Computed values

rutile RuO$_{2}$(110) deposited on stannite Cu$_{2}$CdGeTe$_{4}$(001) by r2SCAN+rVV10 -> shortest distance across 1.90 Å, interface dipole 1.04 eV
fcc Au(110) deposited on M-LiTa$_{3}$O$_{8}$(110) by r2SCAN+rVV10 -> shortest distance across 2.37 Å, interface dipole 1.21 eV
D03 Fe$_{3}$Si(111) deposited on hexagonal MoSe$_{2}$(0001) by r2SCAN+rVV10 -> shortest distance across 2.44 Å, interface dipole -0.43 eV
cubic ZnS(110) deposited on rhombohedral B$_{6}$As(10$\bar{1}$1) by r2SCAN+rVV10 -> shortest distance across 1.93 Å, interface dipole -1.22 eV
orthorhombic Sr$_{2}$In$_{2}$O$_{5}$(100) deposited on cubic Ge(110) by r2SCAN+rVV10 -> shortest distance across 1.79 Å
F-43m TiCoSb(110) on Fd-3m Ge(100), fit 2 by r2SCAN+rVV10 -> shortest distance across 2.25 Å, interface dipole -0.787 eV
trigonal GeO$_{2}$(10$\bar{1}$1) deposited on scheelite-type ZrGeO$_{4}$(001) by r2SCAN+rVV10 -> shortest distance across 1.83 Å
C2/m NbSb2(20-1) on Pna21 BeSiN2(100) by r2SCAN+rVV10 -> shortest distance across 2.19 Å, interface dipole 0.33 eV
tetragonal MoSi$_{2}$(001) deposited on triclinic HfZrO$_{4}$(001) [baddeleyite (001)] by r2SCAN+rVV10 -> shortest distance across 1.71 Å, interface dipole 0.746 eV
face-centered cubic Ag(110) deposited on perovskite CaSnO$_{3}$(001), coincidence cell 2 by r2SCAN+rVV10 -> shortest distance across 2.18 Å, interface dipole -0.309 eV
hexagonal Hf(0001) deposited on tetragonal Ba$_{2}$SnO$_{4}$(001) by r2SCAN+rVV10 -> shortest distance across 2.03 Å, interface dipole 4.00 eV
tetragonal CoPt(001) deposited on zinc-blende ZnTe(100) by r2SCAN+rVV10 -> shortest distance across 2.51 Å, interface dipole -0.55 eV
Fm-3m NbN(100) on Fm-3m PbTe(100), fit 2 by r2SCAN+rVV10 -> shortest distance across 2.77 Å, interface dipole -0.569 eV
orthorhombic Ir$_{2}$Si(010) deposited on rock-salt MgO(100) by r2SCAN+rVV10 -> shortest distance across 1.78 Å, interface dipole 1.98 eV
TaN(11$\bar{2}$0) (P$\bar{6}$2m) deposited on cubic Ti$_{2}$C(110), coincidence cell 3 by r2SCAN+rVV10 -> shortest distance across 1.87 Å
tetragonal NbP(001) deposited on tetragonal CrO$_{2}$(100) by r2SCAN+rVV10 -> shortest distance across 1.90 Å
cubic ScAl$_{3}$(110) deposited on tetragonal SnO$_{2}$(100) by r2SCAN+rVV10 -> shortest distance across 1.75 Å, interface dipole -2.44 eV
Pm-3m ThRh3(110) on F-43m LiZnN(110) by r2SCAN+rVV10 -> shortest distance across 1.96 Å, interface dipole 0.48 eV
rutile IrO$_{2}$(101) deposited on tetragonal AlInAs$_{2}$(100) [zincblende (110)] by r2SCAN+rVV10 -> shortest distance across 1.77 Å, interface dipole 0.43 eV
NaCl-type ThSe(100) deposited on cubic RuSi(100) by r2SCAN+rVV10 -> shortest distance across 2.41 Å, interface dipole -1.99 eV
L12 HfIr$_{3}$(100) deposited on NaCl-type HoN(100) by r2SCAN+rVV10 -> shortest distance across 2.30 Å, interface dipole 1.72 eV
tetragonal NbP(103) deposited on cubic C(100) by r2SCAN+rVV10 -> shortest distance across 1.84 Å, interface dipole -0.662 eV
P63/mmc Ti2AlC(0001) on Fm-3m BaO(100) by r2SCAN+rVV10 -> shortest distance across 1.97 Å, interface dipole 4.05 eV
fcc Pd(100) deposited on tetragonal BaSrTi$_{2}$O$_{6}$(110) [perovskite (100)] by r2SCAN+rVV10 -> shortest distance across 2.14 Å, interface dipole 0.592 eV
cubic YP(100) deposited on cubic LaPt$_{2}$(111), coincidence cell 2 by r2SCAN+rVV10 -> shortest distance across 2.38 Å, contact potential 0.112 eV
rhombohedral LaAlO$_{3}$(10$\bar{1}$4) deposited on rhombohedral BiAlO$_{3}$(11$\bar{2}$0) by r2SCAN+rVV10 -> shortest distance across 1.87 Å
fluorite-type DyH$_{2}$(111) deposited on cubic InSb(110) by r2SCAN+rVV10 -> shortest distance across 2.87 Å, interface dipole -1.33 eV
face-centered cubic Ag(111) deposited on β-Ba$_{2}$TiO$_{4}$(10$\bar{1}$) by r2SCAN+rVV10 -> shortest distance across 2.22 Å, interface dipole 1.74 eV
rhombohedral SbI$_{3}$(0001) deposited on cubic Si(111) by r2SCAN+rVV10 -> shortest distance across 2.51 Å
cubic TiIr$_{3}$(100) deposited on scheelite-type SrZnF$_{4}$(001) by r2SCAN+rVV10 -> shortest distance across 1.89 Å, interface dipole -0.22 eV
MAX-phase V$_{2}$GaC(0001) deposited on rhombohedral Ba$_{2}$BiSbO$_{6}$(10$\bar{1}$1) by r2SCAN+rVV10 -> shortest distance across 1.96 Å, interface dipole 2.73 eV
Fm-3m NbN(100) on F-43m SiC(110), fit 2 by r2SCAN+rVV10 -> shortest distance across 2.33 Å, interface dipole -2.29 eV